DFT results

Q: What does r2SCAN+rVV10 shifted to the HSE06 gap give for HgCs₂GeCl₆ [Fm3̄m, No. 225]?
A: The RI (long-wavelength limit) is 2.23, the high-frequency relative permittivity is 4.99, the real refractive index (589 nm) is 3.08, the direct-transition absorption onset at α = 1 × 10⁴ cm⁻¹ is 2.27 eV, the theoretical absorption threshold measured from the band-gap energy is 1.01 eV and the direct-transition absorption onset at α = 10 × 10⁴ cm⁻¹ is 2.27 eV.